Calculated properties

DFT (r2SCAN) run on Cr3Rh3S8 (P-1) finished: density of states at the Fermi level = 0.30 per eV per atom
DFT (r2SCAN) run on LaY2Pt2AgIn3 (Amm2) finished: density of states at the Fermi level = 0.48 per eV per atom